## Sn5Zn2Se3Te4 (Imm2)
DFT-PBEsol results
heat of formation: -0.28 eV per atom

## SrAgW2O8 (P-1)
DFT-r2SCAN results
heat of formation: -2.21 eV per atom

## KSr2TaO5 (Immm)
DFT-r2SCAN results
heat of formation: -2.99 eV per atom

## Co4Ni3Pt3 (Cmmm)
DFT-r2SCAN results
heat of formation: -0.12 eV per atom

## Sr2Nb5O9 (P4/mmm)
DFT-r2SCAN results
heat of formation: -2.79 eV per atom

## Ba5Ag4In (P4/mmm)
DFT-r2SCAN results
heat of formation: -0.29 eV per atom

## ThHfC2 (R-3m)
DFT-PBEsol results
heat of formation: -0.48 eV per atom

## CoIr2S5 (P21/m), no spin
r²SCAN+rVV10 results
heat of formation: -0.46 eV per atom

## Na2NiIn2O5 (R3m)
r²SCAN+U results
heat of formation: -1.75 eV per atom

## Ti9NbAl2 (P4/mmm)
DFT-r2SCAN results
heat of formation: -0.14 eV per atom

## Li4MnU3Se8 (R-3m)
DFT-r2SCAN results
heat of formation: -1.48 eV per atom

## K2TlCdCl5 (Immm)
r²SCAN+rVV10 results
heat of formation: -1.73 eV per atom

## CdI2-type nickel(IV) oxide
r²SCAN+rVV10 results
heat of formation: -0.93 eV per atom

## Zn3BePoTe3 (R3m)
r²SCAN+rVV10 results
heat of formation: -0.42 eV per atom

## AgAuNiSb (P3m1)
r²SCAN-L results
heat of formation: 0.21 eV per atom

## BaSrAuO3 (C2/m)
DFT-r2SCAN results
heat of formation: -2.06 eV per atom

## Rb2PaNpSe4 (P2/m)
r²SCAN+rVV10 results
heat of formation: -1.66 eV per atom

## Ni2Pd5Al (Pbam)
DFT-r2SCAN results
heat of formation: -0.30 eV per atom

## Li2VBr4 (Cmmm)
r²SCAN+U results
heat of formation: -1.51 eV per atom

## W3Pb (Pm-3n)
PET-OMAD-S (machine-learned potential) results
heat of formation: 0.80 eV per atom

## Sb2SSeTe (P21/m)
MACE-MPA-0+D3(BJ) (machine-learned potential) results
heat of formation: -0.26 eV per atom

## MgLa2SiSe6 (R-3)
DFT-HSE06 results
heat of formation: -1.41 eV per atom

## ordered Hf0.5Ti0.5Se2 (C2/c)
rVV10 results
heat of formation: -1.17 eV per atom

## Ca4PS2Br (P2/m)
DFT-r2SCAN results
heat of formation: -2.09 eV per atom